The point defect Cu_Ca in calcium tellurate (Pbcn, #60) (on 1 of 8 sublattice sites) was studied in GGA-PBEsol, where its calculated largest Eg near the Fermi energy equals 0.883 eV and its calculated energy gap between occupied and unoccupied states equals 0.226 eV.
Within HSE06 with spin–orbit coupling, Ge/GaAs0.5P0.375Sb0.125 on GaAs(110) (remark: this method failed a lab check: barrier for electrons) is found to have a barrier height for electrons going from Ge to GaAs0.5P0.375Sb0.125 of 0.170 eV.
Within HSE06, CdS3TeZn3 (P3m1, #156) is found to have a lattice parameter along the a axis of 4.045 Å, a c-axis lattice parameter of 13.28 Å, a ρ of 4.699 g/cm³, a mean NN distance of 2.416 Å, a shortest center-to-vertex distance in the S coordination polyhedron of 2.331 Å and a distance from S to its farthest first-shell neighbor of 2.547 Å.
Within GGA-PBEsol, LaMnSi2 (Cmcm, #63) is found to have a current-weighted carrier mean free path ℓ (300 K) of 1.4 nm and an absolute spin polarisation of the current of 0.0 %.